At the r²SCAN level, Y6C2ON2 [C2/m] shows an energy above hull of 27 meV/atom, a cohesive energy of 6.27 eV/atom, a states at Fermi level of 0.28 per eV per atom, an unenhanced Sommerfeld coefficient of 7.3 mJ/(mol K²) and a density of 5.36 g/cm³.

According to PET-OMAD-S (machine-learned potential), chalcopyrite CuTlSe2 has a mean linear thermal expansion coefficient at 300 K of 8.796 10⁻⁶/K, a mean Grüneisen parameter at 300 K of 0.911, a heat capacity at constant pressure at 300 K of 97.04 J/(mol K) and an entropy at 298.15 K of 172.64 J/(mol K). Experimentally, it has a standard entropy of 176.1 J/(mol K) (298 K, EMF).

At the PBEsol+DMFT level, ErFe2Si2 [I4/mmm] (biaxially strained by -1% in the (001) plane) shows an electronic heat capacity coefficient γ of 17.205 mJ/(mol K²).

According to r²SCAN, V5W4 [P-3m1] has an energy above hull of 4 meV/atom, a cohesive energy of 6.21 eV/atom, a states at Fermi level of 1.01 per eV per atom, an unenhanced Sommerfeld coefficient of 21.42 mJ/(mol K²), a density of 12.74 g/cm³ and a formation energy with spin-orbit coupling of -0.062 eV/atom.